Calculations on Rh$_{9}$Fe$_{2}$Mn in P4/mmm, #123 with r2SCAN yield a site moments (Mn) of -3.74 μB and a site moments (Fe) of 3.36 μB.

With r2SCAN+U, we obtain for VNpKCl$_{6}$ in P$\bar{3}$1c, #163 a site moments (Np) of 3.71 μB and a site moments (V) of 2.51 μB.

With r2SCAN, we obtain for Zn$_{8}$HfSc$_{3}$ in P3m1, #156 a site moments (Hf) of 0.56 μB.

With r2SCAN+rVV10, we obtain for GaLa$_{6}$Sb$_{2}$ in P$\bar{6}$2m, #189 a site moments (Ga) of -0.10 μB.

Calculations on Ca4MgN in Cmcm with r2SCAN+rVV10 yield a site moments (Mg) of 0.14 μB.

Calculations on CsRuIO6 in P312 with r2SCAN yield a site moments (Ru) of 1.15 μB and a site moments (O) of 0.07 μB.

Calculations on AmNa$_{2}$IO$_{6}$ in R$\bar{3}$, #148 with r2SCAN yield a site moments (Am) of 5.37 μB.

Calculations on inverse Heusler GaRhMn$_{2}$ in F$\bar{4}$3m, #216 with r2SCAN yield a site moments (Rh) of 0.20 μB and a site moments (Ga) of 0.05 μB.

Calculations on CuSr$_{2}$BaF$_{8}$ in P$\bar{1}$, #2 with r2SCAN+U yield a site moments (Cu) of 0.79 μB.

With r2SCAN+rVV10, we obtain for Rb4CeSc3Te8 in R-3m a site moments (Ce) of 1.04 μB.

Calculations on InScLa in P4/nmm, #129 with r2SCAN yield a site moments (La) of 0.24 μB, a site moments (Sc) of 0.35 μB and a site moments (In) of -0.08 μB.

With r2SCAN, we obtain for IrMn$_{4}$V$_{5}$ in P4/mmm, #123 a site moments (Ir) of -0.16 μB.